Cs2Y2Te3Se [P3m1] / r²SCAN+rVV10 / VB1–VB2 splitting: 0.00 eV
Sc5IrCu4 [P4/mmm] / DFT-r2SCAN / K_0: 108 GPa
WCr2PtC [P4/mmm] / TM / computed E_g: 0.0 eV
AgMg2WO6 [P21/c] / DFT-r2SCAN / average silver spin moment with its induced spin polarisation included: 0.87 μ_B
CaAl4As4Se [R3m] / DFT-HSE06 / atomic volume: 25 A^3/atom
InGaBi2 [C2/m] / r²SCAN+rVV10 / NN In–Ga separation: 2.80 Å / NN Ga–Bi separation: 2.85 Å
MgCo3P8O24 [C2] / r²SCAN+U / bulk-to-shear modulus ratio: 1.66 / longitudinal speed of sound: 6.24 km/s / sound velocity v_T (shear mode): 3.60 km/s / average sound speed v_avg: 4.00 km/s / T_Debye: 522 K / minimum lattice thermal conductivity: 1.4 W/m-K
Cs6BiSbTe6 [R3m] / TASK / median of the energy distribution of optical transitions: 6.233 eV